Fe3RuAl12 (Amm2) / hybrid DFT (HSE06) / median optical transition energy E_med 3.580 eV / mixing energy relative to FeAl3 and RuAl3 in the P42/mnm structure 3.177 meV atom⁻¹
Li2CeAcSe4 (P2/m) / r2SCAN+rVV10 / magnetization M 0.12 μB per atom
ScZr2Bi (I-4) / DFT (r2SCAN) / incompressibility 82 GPa
SrNi2(PO4)2 (R-3) / r2SCAN+U / V_zz(Sr) 4.92 ×10²¹ V/m² / EFG asymmetry parameter η at the Sr site 0.00 / magnitude of the Sr quadrupole coupling constant 36.3 MHz / highest Sr NQR frequency 6.04 MHz / V_zz(Ni) 0.18 ×10²¹ V/m² / EFG asymmetry parameter η at the Ni site 0.00
MgIrIn4 (Pmma) / DFT (r2SCAN) / volume per atom 22.3 Å3/atom
Ca3Mg8Zn3 (Immm) / DFT (r2SCAN) / unscreened plasma frequency 4.79 eV / Fermi-surface rms average of v_F 6.38 ×10⁵ m/s / product of resistivity and mean free path 14.4 ×10⁻¹⁶ Ω m² / lowest plasma frequency ω_p 4.19 eV / largest intraband plasma frequency 5.26 eV / figure of merit ρλ along the optimal transport axis 12.2 ×10⁻¹⁶ Ω m²
Pr(SO4)Cl (P21/c) / DFT (r2SCAN) (remark: 4f levels left out) / energy above the hull (EAH) 0.0 meV atom⁻¹ / theoretical density 4.24 g/cm3
melt-quenched amorphous O0.6Al0.4, silver-on-aluminum substitution, mean across sites / hybrid DFT (HSE06) (remark: this method failed its lab check; a learned potential made the glass) / trap level E_t − E_v (0/-) 1.93 eV / trap depth E_c − E_t (0/-) 3.53 eV / trap level E_t − E_v (-/2-) 2.35 eV / trap depth E_c − E_t (-/2-) 3.11 eV / trap level E_t − E_v (0/2-) 2.14 eV / trap depth E_c − E_t (0/2-) 3.32 eV